DFT results

With PET-MAD-S 1.6 (machine-learned potential), we obtain for TaGe (I41/amd) (remark: doubtful: it relaxed to a cell whose proportions differ from the given one's by over 8%) a conventional cell volume (8 atoms) of 133.2 Å³.
Calculations on Ba2LaTaO6 (C2/m) with SevenNet-0 (machine-learned potential) yield a volume of the conventional unit cell of 331.8 Å³ and a number of atoms in the cell of 20.
With PET-MAD-S 1.6+D3(BJ) (machine-learned potential), we obtain for Sn2S3Se (Cm) a volume of the unit cell of 284.7 Å³ and a number of atoms in the cell of 12.
With r2SCAN+D4, we obtain for AlSeBr (P21/c) a volume of the unit cell of 337.6 Å³, a number of formula units Z of 4 and a volume per atom of 28.13 Å³.
Calculations on half-Heusler ScPtSn with DFT-PBEsol yield a unit cell volume (12 atoms) of 254.7 Å³.
With DFT-r2SCAN, we obtain for Ta5GaB2 (I4/mcm) a cell volume (32 atoms) of 456.3 Å³.
Calculations on Zr3S2Se2Te2 (C2/m) with rVV10 yield a unit-cell volume of 494.6 Å³, a number of atoms in the cell of 18 and a volume per atom of 27.48 Å³.
With DFT-PBEsol, we obtain for La4HfZrRu2As4O4 (I-42m) a unit cell volume (32 atoms) of 602.0 Å³ and a volume per atom of 18.81 Å³.